DFT results

formula; space group; method; result
AuCu3-type LuPd3; -; r2SCAN; E_f -0.92 eV per atom
LuTaC2; R-3m; r2SCAN+rVV10; total magnetic moment per atom 0.00 μ_B/atom